First-principles data

Q: What does r2SCAN+rVV10 give for GdSbBr₆ in C2?
A: The barrier to sliding is 1.06 meV/Å².

Q: What does r2SCAN+U give for BaCuZn2F8 in P-1?
A: The magnetisation is 0.067 T.

Task: estimate the r2SCAN+rVV10 with HSE06 band edges result for an orthorhombic V₃B₄(110) contact on rhombohedral BaNiF₆(112̄0) (remark: this method failed a lab check: a barrier's change between two metals on one substrate).
Answer: electron barrier 0.48 eV and hole barrier 3.50 eV

Task: estimate the r2SCAN+rVV10 result for Ba₆TeSe₅ in C2/m (for T = 600 K).
Answer: lattice thermal conductivity within one 100 nm grain (a) 1.8 W/(m K), lattice thermal conductivity within one 100 nm grain (b) 1.7 W/(m K) and lattice thermal conductivity within one 100 nm grain (c) 1.8 W/(m K)

Task: estimate the r²SCAN result for Nb₃VRu in C2/m.
Answer: reflectance (450 nm) 59 %, reflectance (550 nm) 62 %, reflectance (633 nm) 65 % and reflectance (650 nm) 65 %

Q: What does r²SCAN give for Mg2Zn2S3Te in P3m1?
A: The theoretical smallest direct gap is 0.675 eV.

Q: What does r²SCAN give for Ca₉Sn₃N₂ in P3̄m1?
A: The plasma frequency is 2.11 eV, the rms Fermi velocity is 3.09 ×10⁵ m/s, the resistivity times mean free path is 38.9 ×10⁻¹⁶ Ω m², the lowest plasma frequency is 1.92 eV, the highest plasma frequency is 2.20 eV and the resistivity times mean free path along best axis is 35.4 ×10⁻¹⁶ Ω m².

Task: estimate the r²SCAN result for Ca₃PdAl₃Ge₂ in P6̄2m.
Answer: states at the Fermi level per eV per atom of its element (Ca 3d) 0.27, states at the Fermi level per eV per atom of its element (Pd 4d) 0.077, states at the Fermi level per eV per atom of its element (Al 3p) 0.33, states at the Fermi level per eV per atom of its element (Ge 4s) 0.010 and states at the Fermi level per eV per atom of its element (Ge 4p) 0.34

Task: estimate the r2SCAN with HSE06 band edges result for Cu vacancy in SrCu2GeS4 in P3221.
Answer: transition level above valence band (0/-1) 0.08 eV and transition level below conduction band (0/-1) 2.31 eV

Task: estimate the r2SCAN, for the best-conducting or the mean polarisation result for Mg2Au in P4/nmm.
Answer: energy of the lowest plasmon for the best-conducting or the mean polarisation 9.61 eV

Q: What does r²SCAN give for Ta₃V₃C in Fd3̄m?
A: The bulk modulus is 229 GPa.

Task: estimate the r²SCAN result for an In-for-Co substitution in fluorite-type CoSi₂ (1-in-16 replacement).
Answer: substitution energy 3.8 eV

Task: estimate the r2SCAN with spin–orbit coupling result for ordered AgGaTe₀.₅Se₁.₅ in C2 (remark: The undoped crystal's own electrons and holes change the coefficient by 10 μV/K or more up to 10¹⁸ per cm³ at 900 K, and the second set's often at heavier doping and lower temperature too. Those values hang on the gap, and on giving electrons and holes the same relaxation time. r2SCAN usually makes a gap too narrow. HSE06 gives these bands a gap of 1.29 eV).
Answer: undoped conductivity over relaxation time (600 K) 0.0015 ×10¹⁸ per Ω m s and undoped conductivity over relaxation time (900 K) 0.040 ×10¹⁸ per Ω m s

Task: estimate the r²SCAN result for Ca4Ti4GeSi3O20 in P1.
Answer: energy above hull 1 meV/atom, cohesive energy 6.39 eV/atom and density 3.69 g/cm³

Q: What does r2SCAN+rVV10 give for the (210) face of CsLaTi₂O₆ in Pm3̄m?
A: The surface energy is 1.0 J/m².

Q: What does r²SCAN give for CuS₂O₇ in P1̄?
A: The rms displacement at 298 K (O, a) is 0.139 Å, the rms displacement at 298 K (O, b) is 0.130 Å and the rms displacement at 298 K (O, c) is 0.134 Å.